1. Na4Ca(CN2)3 [Im-3m]: DFT-r2SCAN high-frequency dielectric constant ε∞ 3.02, minimum optical vibrational frequency 109 1/cm, max. Gamma-point phonon frequency (incl. LO/TO splitting) 2133 1/cm, Pekar factor 1/ε∞ − 1/ε_0 0.210
2. BiN2F5 [Immm]: r2SCAN and r2SCAN+rVV10 high-frequency dielectric constant ε∞ 2.15, ionic dielectric constant 2.42, refraction index 1.47, birefringence Δn 0.031, below-gap reflectance 0.036, high-frequency polarizability α∞ 9.06 Å³ per formula unit
3. Ba8Sb4H2O [I4/mmm]: DFT-HSE06 high-frequency dielectric constant ε∞ 7.72, refraction index 2.78, birefringence Δn 0.070, below-gap reflectance 0.222, high-frequency polarizability α∞ 83.7 Å³ per formula unit
4. KMnP4O12 [C2/m]: r2SCAN+U and HSE06 high-frequency dielectric constant ε∞ 2.41, ionic dielectric constant 3.07, refraction index 1.55, birefringence Δn 0.046, below-gap reflectance 0.047, high-frequency polarizability α∞ 20.1 Å³ per formula unit